Computed values

Q: What does r2SCAN+SOC give for free holes in Ag2 Be1 Se4 Si1 (I-4)?
A: The Seebeck coefficient at 600 K (doping 1e+18 per cm³) is 752 μV/K, the Seebeck coefficient at 600 K (doping 1e+19 per cm³) is 554 μV/K, the Seebeck coefficient at 600 K (doping 1e+20 per cm³) is 358 μV/K and the Seebeck coefficient at 600 K (doping 1e+21 per cm³) is 171 μV/K.

Q: What does PET-MAD-S 1.6 (machine-learned potential) give for Ba2N2Cl (C2/c)?
A: The elastic Debye temperature is 250.7 K.

Q: What does DFT-HSE06 give for B1 Ba3 O7 P1 (P63mc)?
A: The electronic permittivity is 2.89, the refractive index is 1.70, the birefringence is 0.027, the reflectance below the gap is 0.067 and the electronic polarisability is 17.9 Å³ per formula unit.

When CoP2 (P21/c) is measured, the density is 5.08 g/cm³ (monoclinic, 300 K).
Task: estimate the DFT-r2SCAN result for CoP2 (P21/c).
Answer: energy above hull 0.0 meV/atom, cohesive energy 4.35 eV/atom and density 5.17 g/cm³

Task: estimate the DFT-r2SCAN result for MnRh6Cu (P4/mmm).
Answer: plasma frequency 4.78 eV, rms Fermi velocity 2.96 ×10⁵ m/s, resistivity times mean free path 7.44 ×10⁻¹⁶ Ω m², lowest plasma frequency 4.62 eV, highest plasma frequency 4.86 eV and resistivity times mean free path along best axis 7.19 ×10⁻¹⁶ Ω m²

Task: estimate the DFT-HSE06 result for Al1 Cu2 In1 S1 Se3 (P1).
Answer: calculated band gap 1.60 eV

Task: estimate the DFT-r2SCAN result for Co3 In2 V1 (P4/mmm).
Answer: electrons per atom (filled shells, V 3d) 3.9, band centre from the Fermi level (filled shells, V 3d) -2.42 eV, electrons per atom (filled shells, Co 3d) 7.9, band centre from the Fermi level (filled shells, Co 3d) -2.11 eV, electrons per atom (filled shells, In 5s) 1.1 and band centre from the Fermi level (filled shells, In 5s) -6.68 eV

Q: What does r2SCAN with HSE06 band edges give for H_i in Be2 S1 Se1 (I-42d) (at the chemical potential limit most favorable to the defect)?
A: The formation energy with Fermi level in mid gap is 2.71 eV.

Task: estimate the DFT-r2SCAN result for V3S4 (trivanadium tetrasulfide) (P63/m).
Answer: plasma frequency 0.22 eV, rms Fermi velocity 0.72 ×10⁵ m/s, resistivity times mean free path 796 ×10⁻¹⁶ Ω m², lowest plasma frequency 0.20 eV, highest plasma frequency 0.25 eV and resistivity times mean free path along best axis 647 ×10⁻¹⁶ Ω m²

Task: estimate the MACE-MPA-0 (machine-learned potential) result for Ca2 Ga3 Ni2 (C2/m).
Answer: volume 18.6 Å³/atom

Q: What does r2SCAN+rVV10 give for Sr3Ag2Bi3 (Cmcm)?
A: The mean Bader basin volume (Sr) is 21.7 Å³, the mean Bader basin volume (Ag) is 27.0 Å³ and the mean Bader basin volume (Bi) is 42.6 Å³.

Task: estimate the DFT-HSE06 result for Bi6 Se1 Sn3 Te11 (Cm).
Answer: calculated band gap 0.85 eV

Task: estimate the DFT-r2SCAN result for Mg1 Pd5 Zn2 (I4/mmm).
Answer: plasma energy 4.1 eV, root mean square Fermi speed 0.73 ×10⁶ m/s, states of both spins at Fermi level 0.17 per eV per atom, electron phonon coupling lambda 0.10, transport electron phonon coupling 0.11 and phonon energy below which half of the transport coupling lies 14 meV

Q: What does DFT-r2SCAN give for Al3 Ho1 O8 Pb2 (Pn-3m)?
A: The field gradient Vzz (Pb) is -40.1 ×10²¹ V/m², the field gradient's asymmetry (Pb) is 0.00, the field gradient Vzz (Al) is -2.00 ×10²¹ V/m², the field gradient's asymmetry (Al) is 0.65, the quadrupole coupling size (Al) is 7.10 MHz and the highest NQR line (Al) is 1.99 MHz.

Q: What does r2SCAN+rVV10 give for Cl1 I1 Mg1 (P21/m)?
A: The energy above hull is 30 meV/atom, the cohesive energy is 3.22 eV/atom, the density is 3.51 g/cm³ and the formation energy with spin-orbit coupling is -1.686 eV/atom.

Q: What does DFT-r2SCAN give for B4 C3 Rh4 Y3 (I4/mmm) (remark: metallic, and in good metals electrons carry most of the heat)?
A: The bulk over shear modulus is 2.74, the longitudinal sound speed is 6.38 km/s, the transverse sound speed is 3.16 km/s, the mean sound speed is 3.55 km/s, the Debye temperature is 451 K and the minimum lattice thermal conductivity is 1.3 W/(m K).